DFT results

orthorhombic K<sub>2</sub>AgSbS<sub>4</sub> (Pnn2, No. 34), point defect H<sub>i</sub>, in the growth that favours it most | r²SCAN+rVV10 with HSE06 band edges (remark: further charges may be stable) | energy of defect formation with the Fermi level at the gap centre 1.24 eV
cubic Mg<sub>6</sub>TiO<sub>8</sub> (Fm-3m, No. 225), point defect v<sub>Mg</sub>, in the growth that favours it most | r²SCAN with HSE06 band edges | energy of defect formation with the Fermi level at the gap centre 1.22 eV